First-principles data

Within r²SCAN+rVV10, SnY6Sb2Te3 (No. 12) is found to have a states at the Fermi level per eV per atom of its element (Te 5p) of 0.067.
Within r²SCAN, W2SiP (No. 99) is found to have a states at the Fermi level per eV per atom of its element (W 5d) of 0.42, a states at the Fermi level per eV per atom of its element (Si 3p) of 0.076 and a states at the Fermi level per eV per atom of its element (P 3p) of 0.096.
Within r²SCAN, Zn2Ag4Y3 (No. 12) is found to have a states at the Fermi level per eV per atom of its element (Y 4d) of 1.11, a states at the Fermi level per eV per atom of its element (Ag 4d) of 0.041 and a states at the Fermi level per eV per atom of its element (Zn 3d) of 0.006.
La2ScPt3Al4 (P-4m2) was studied in r²SCAN, where its states at the Fermi level per eV per atom of its element (La 5d) equals 0.79, its states at the Fermi level per eV per atom of its element (La 4f) equals 0.11, its states at the Fermi level per eV per atom of its element (Sc 3d) equals 1.07, its states at the Fermi level per eV per atom of its element (Pt 5d) equals 0.26 and its states at the Fermi level per eV per atom of its element (Al 3p) equals 0.57.